With rev-vdW-DF2, we obtain for 2H-tantalum disulphide a conventional cell volume of 114.7 Å³ and a number of atoms in the cell of 6.
With BLYP, we obtain for Au₂ZnGeTe₄ [I4̄, tetragonal] a conventional cell volume of 535.9 Å³ and a number of formula units Z of 2.
With r2SCAN+rVV10, we obtain for CaSb₂Te₄ [R3̄m, rhombohedral] a conventional cell volume (hexagonal axes, Z = 3) of 691.3 Å³.
With r2SCAN+U, we obtain for Ba₂MnOF₅ [Cmmm, orthorhombic] a conventional cell volume of 264.2 Å³ and a number of formula units Z of 2.
Calculations on ZrAl3-type MgPd₃ with r2SCAN meta-GGA yield a conventional cell volume of 243.0 Å³, a number of formula units Z of 4 and a volume per atom of 15.19 Å³.
With PET-OMat-S (machine-learned potential), we obtain for MoVC₂ [R3̄m, rhombohedral] a conventional cell volume (hexagonal axes, Z = 3) of 116.5 Å³.
With r2SCAN+D3(BJ)-ATM, we obtain for rock-salt magnesium selenide a conventional cell volume of 161.4 Å³, a number of formula units Z of 4 and a volume per atom of 20.17 Å³.
With r2SCAN meta-GGA, we obtain for Ag₃In₄O₈ [R3̄m, rhombohedral] a conventional cell volume (hexagonal axes, 45 atoms) of 612.4 Å³.
Calculations on ZrCuGa [P6̄m2, hexagonal] with r2SCAN meta-GGA yield a conventional cell volume of 99.03 Å³ and a number of atoms in the cell of 6.
Calculations on D019 YAl3 [P63/mmc] with r2SCAN meta-GGA yield a conventional cell volume (Z = 2) of 157.0 Å³.
With PET-OMat-S (machine-learned potential), we obtain for LaPd2Ge2 [I4/mmm] a conventional cell volume (Z = 2) of 198.6 Å³.
With HISS+SOC, we obtain for IrCuNi₂Al₄ [R3̄m, rhombohedral] a conventional cell volume (hexagonal axes, 24 atoms) of 298.1 Å³ and a volume per atom of 12.42 Å³.
With GGA-PBEsol, we obtain for HfW₅N₆ [C2/m, monoclinic] a conventional cell volume (24 atoms) of 255.9 Å³ and a volume per atom of 10.66 Å³.
With PET-OMat-S (machine-learned potential), we obtain for InAlNSb [R3m, rhombohedral] a conventional cell volume (hexagonal axes, Z = 3) of 265.9 Å³ and a volume per atom of 22.16 Å³.
With r2SCAN+D3(BJ), we obtain for alpha-KrF2 [I4/mmm] a conventional cell volume of 107.3 Å³, a number of atoms in the cell of 6 and a volume per atom of 17.89 Å³.
With r2SCAN meta-GGA, we obtain for Ag₅Pb₂O₆ [P3̄1m, trigonal] a conventional cell volume (13 atoms) of 194.7 Å³ and a volume per atom of 14.98 Å³.
With r2SCAN+U, we obtain for Mn7(PO4)6 [P-1] a conventional cell volume (Z = 1) of 429.2 Å³.
Calculations on Pd₁₂ZnBi₃ [P4/mmm, tetragonal] with r2SCAN meta-GGA yield a conventional cell volume (16 atoms) of 265.3 Å³.
Calculations on Ti₅BiSb₄ [P3̄m1, trigonal] with r2SCAN meta-GGA yield a conventional cell volume (Z = 2) of 448.2 Å³.
Calculations on Hg₃ZnSe₃Te [R3m, rhombohedral] with HSE06 hybrid DFT yield a conventional cell volume (hexagonal axes, 24 atoms) of 699.5 Å³ and a volume per atom of 29.15 Å³.
Calculations on TiAl₂ [P6/mmm, hexagonal] with TM yield a conventional cell volume (Z = 1) of 47.22 Å³.
With r2SCAN meta-GGA, we obtain for chalcopyrite copper indium disulfide [I4̄2d, tetragonal] a conventional cell volume (Z = 4) of 339.2 Å³.
With r2SCAN+rVV10, we obtain for BaCaNi [P2₁/m, monoclinic] a conventional cell volume (6 atoms) of 206.9 Å³ and a volume per atom of 34.49 Å³.
With GGA-PBEsol, we obtain for Ba₃Au₂P₄ [C2/m, monoclinic] a conventional cell volume (18 atoms) of 432.8 Å³.
Calculations on ZrPd2Zn [I4/mmm] with GGA-PBEsol yield a conventional cell volume (8 atoms) of 125.5 Å³.
With r2SCAN meta-GGA, we obtain for La2Pd6GaSi [Pmmn] a conventional cell volume (20 atoms) of 397.0 Å³ and a volume per atom of 19.85 Å³.
Calculations on Si3Sb4 [P-43m] with r2SCAN meta-GGA yield a conventional cell volume (7 atoms) of 196.9 Å³.
With PET-OMat-S (machine-learned potential), we obtain for Mg₃Cu₂Zn₂P₄ [P3̄m1, trigonal] a conventional cell volume (Z = 1) of 182.2 Å³ and a volume per atom of 16.56 Å³.
With r2SCAN+rVV10+SOC, we obtain for CuIn₄AlTe₈ [P4̄2m, tetragonal] a conventional cell volume (Z = 1) of 469.5 Å³ and a volume per atom of 33.53 Å³.
Calculations on Ni2GaSiGe2 [P1] with PET-OMat-S (machine-learned potential) yield a conventional cell volume (Z = 2) of 173.1 Å³ and a volume per atom of 14.42 Å³.
With PET-OMat-S (machine-learned potential), we obtain for VNbO₄ [P2₁/c, monoclinic] a conventional cell volume of 128.1 Å³ and a number of formula units Z of 2.
Calculations on Sc₂InTe [R3m, rhombohedral] with GGA-PBEsol yield a conventional cell volume (hexagonal axes, 12 atoms) of 294.0 Å³ and a volume per atom of 24.50 Å³.